{"compound": "monoclinic Ca₂LaFe₂GaO₈", "space_group": "Pm", "method": "HSE", "theoretical band gap [eV]": 3.47}
{"compound": "hexagonal LaInO₃", "space_group": "P6₃cm", "method": "r²SCAN", "spontaneous polarisation [μC/cm²]": 3.8, "switching barrier upper bound [meV/atom]": 0.9, "polar well depth upper bound [meV/atom]": 0.9, "ideal switching field upper bound [MV/cm]": 3.6, "non-polar reference's energy above the crystal [meV/atom]": 0.9}
{"compound": "HoB12H12", "space_group": "C2/c", "method": "r²SCAN", "nearest neighbours (B–H) [Å]": 1.19, "nearest neighbours (Ho–H) [Å]": 2.23}
{"compound": "Cu2PSe3", "space_group": "Imm2", "method": "r²SCAN", "nearest neighbours (P–Se) [Å]": 2.27, "nearest neighbours (Cu–Se) [Å]": 2.41}
{"compound": "Lu2O2(O2)", "space_group": "C2/m", "system": "Lu vacancy", "method": "r2SCAN with HSE06 band edges", "remark": "further charges may be stable", "transition level above valence band (-2/-3) [eV]": 2.34, "transition level below conduction band (-2/-3) [eV]": 3.58}
{"compound": "rhombohedral ordered Cs₀.₈Rb₀.₂H", "space_group": "R3̄m", "method": "r2SCAN+rVV10", "bulk modulus [GPa]": 11}
{"compound": "Li2CaBr4", "space_group": "C2/m", "method": "r2SCAN+rVV10", "nearest neighbours (Li–Br) [Å]": 2.48, "nearest neighbours (Ca–Br) [Å]": 2.88}
{"compound": "Fm3̄m Cu(111) grown on I4₁/amd TbPO₄(100)", "method": "r2SCAN+rVV10", "remark": "this method failed a lab check: work of separation", "work of separation [J/m²]": 0.84}
{"compound": "monoclinic Pd₄AuSn (110)", "space_group": "C2/m", "system": "14.2 Å film", "method": "HSE", "work function [eV]": 4.69}
{"compound": "Sc6Pd5In", "space_group": "Immm", "method": "r²SCAN", "reflectance (450 nm) [%]": 28, "reflectance (550 nm) [%]": 35, "reflectance (633 nm) [%]": 49, "reflectance (650 nm) [%]": 52}
{"compound": "tetragonal Sr₃Y₂O₆", "space_group": "I4/mmm", "system": "electrons in the conduction band", "method": "HSE06 + SOC", "Seebeck coefficient at 300 K (doping 1e+18 per cm³) [μV/K]": -377, "Seebeck coefficient at 300 K (doping 1e+19 per cm³) [μV/K]": -188, "Seebeck coefficient at 300 K (doping 1e+20 per cm³) [μV/K]": -56}
{"compound": "monoclinic Li₃Ca₂NbO₆", "space_group": "C2/m", "method": "r²SCAN", "quadrupole coupling size (Nb) [MHz]": 14.6, "highest NQR line (Nb) [MHz]": 2.36}
{"compound": "cubic Zn₄P₆ON₁₂", "space_group": "I4̄3m", "system": "Nᵢ, in equilibrium with the phases into which the crystal would decompose", "method": "r2SCAN with HSE06 band edges", "formation energy with Fermi level at valence band top (charge +1) [eV]": 2.52, "formation energy with Fermi level at valence band top (charge 0) [eV]": 3.83, "formation energy with Fermi level at valence band top (charge -1) [eV]": 7.02}
{"compound": "Ta5WMn4", "space_group": "P4/mmm", "system": "at 3 GPa", "method": "HSE", "theoretical band gap [eV]": 0.00}
{"compound": "rhombohedral Cs₄ScNp₃S₈", "space_group": "R3̄m", "system": "237Np Mössbauer resonance", "method": "r2SCAN+rVV10", "isomer shift against NpAl2 (Np) [mm/s]": 21}
{"compound": "Rh2O3(II)-type Ga₂O₃", "system": "at 300 K", "method": "r²SCAN", "lattice thermal conductivity [W/(m K)]": 9.5, "isotopically pure lattice thermal conductivity [W/(m K)]": 9.6, "lattice thermal conductivity in 100 nm grains [W/(m K)]": 6.6, "lattice thermal diffusivity [mm²/s]": 2.9, "isochoric heat capacity [MJ/(m³ K)]": 3.28, "heat capacity weighted anharmonic linewidth percent of frequency": 2.1, "experiment": "Ga2O3 (β, C2/m): thermal conductivity = 0.2 W/(cm K), or 20 W/(m K)"}
{"compound": "trigonal BiMgAtO₆", "space_group": "P312", "method": "r²SCAN", "mean electron effective mass [m_e]": 0.73}
{"compound": "monoclinic CrSO₄·3H₂O", "space_group": "Cc", "method": "r2SCAN+U", "field gradient Vzz (Cr) [×10²¹ V/m²]": -4.23, "field gradient's asymmetry (Cr)": 0.18, "quadrupole coupling size (Cr) [MHz]": 15.3, "highest NQR line (Cr) [MHz]": 7.71, "field gradient Vzz (S) [×10²¹ V/m²]": 1.60, "field gradient's asymmetry (S)": 0.09}
{"compound": "orthorhombic FeTe", "space_group": "Cmme", "method": "r2SCAN+rVV10 shifted to the HSE06 gap", "theoretical onset above band gap [eV]": 0.08, "onset of direct absorption at 10 per μm [eV]": 1.87, "direct absorption at 589 nm [per μm]": 36, "efficiency of an ideal solar cell 0.5 μm thick by direct absorption [%]": 29.0}
{"compound": "cubic MgHfIrGa", "space_group": "F4̄3m", "method": "r²SCAN", "elastic constant (C11) [GPa]": 168, "elastic constant (C12) [GPa]": 132, "elastic constant (C44) [GPa]": 79.0}
{"compound": "orthorhombic NiAl₂O₄", "space_group": "Imma", "method": "r2SCAN+U", "mean spins with what they induce (Ni) [μB]": 2}
{"compound": "tetragonal SrRu₂P₂", "space_group": "I4/mmm", "method": "r²SCAN", "states at the Fermi level [per eV per atom]": 0.31}
{"compound": "ScIrAl5", "space_group": "P4/mmm", "method": "r²SCAN", "states at the Fermi level [per eV per atom]": 0.27}
{"compound": "orthorhombic ReRh₂", "space_group": "Cmcm", "system": "+1% biaxial strain in the (010) plane", "method": "BEEF-vdW", "volume [Å³/atom]": 14.5}